DFT results

[r²SCAN] amorphous SiNH (atomic ratio Si:N:H = 63:22:15, density 2.048 g/cm³) (remark: a learned potential made the glass): static relative permittivity = 11.019